First-principles data

rhombohedral SnPb₄PoS₄ in R3m
functional: r²SCAN+rVV10
shortest Sn–S distance: 2.92 angstrom
shortest Pb–S distance: 2.96 angstrom
shortest Sn–Po distance: 3.18 angstrom

tetragonal AlGaMgTe₄ in I4̄
functional: r²SCAN+rVV10
shortest Al–Te distance: 2.63 angstrom
shortest Ga–Te distance: 2.64 angstrom
shortest Mg–Te distance: 2.79 angstrom

tetragonal CuBiTeO₆ in P4₂nm
functional: r²SCAN+U
shortest Te–O distance: 1.92 angstrom
shortest Cu–O distance: 2.03 angstrom
shortest Bi–O distance: 2.16 angstrom

monoclinic WGdN₃ in P2₁/m
functional: r2SCAN
shortest W–N distance: 1.79 angstrom
shortest Gd–N distance: 2.31 angstrom

monoclinic Al₂Y₄S in C2/m
functional: r2SCAN
Al–Al nearest-neighbor distance: 2.68 angstrom
shortest Y–S distance: 2.70 angstrom

Sc6Zn3Al in P21/m
functional: r2SCAN
shortest Sc–Zn distance: 2.76 angstrom
shortest Sc–Al distance: 2.82 angstrom
Sc–Sc nearest-neighbor distance: 2.96 angstrom

cubic PdTlCs₂F₆ in Fm3̄m
functional: r2SCAN
shortest Pd–F distance: 2.05 angstrom
shortest Tl–F distance: 2.57 angstrom
shortest Cs–F distance: 3.28 angstrom

monoclinic UBaTe₆ in P2₁/c
functional: r²SCAN+rVV10
Te–Te nearest-neighbor distance: 2.86 angstrom
shortest U–Te distance: 3.12 angstrom
shortest Ba–Te distance: 3.51 angstrom

Pt3In2Sb in Cmcm
functional: r2SCAN
shortest Pt–Sb distance: 2.69 angstrom
shortest Pt–In distance: 2.76 angstrom

tetragonal Zn₈Rh₄Sc in I4/mmm
functional: r2SCAN
shortest Rh–Zn distance: 2.53 angstrom
shortest Sc–Zn distance: 2.76 angstrom

tetragonal Ag₂La₂O₂SeS in P4mm
functional: r2SCAN
shortest La–O distance: 2.38 angstrom
shortest Ag–S distance: 2.68 angstrom
shortest Ag–Se distance: 2.77 angstrom

trigonal Ga₂Pd₂YSr in P3̄m1
functional: r2SCAN
shortest Pd–Ga distance: 2.57 angstrom
shortest Y–Pd distance: 3.02 angstrom
shortest Sr–Ga distance: 3.40 angstrom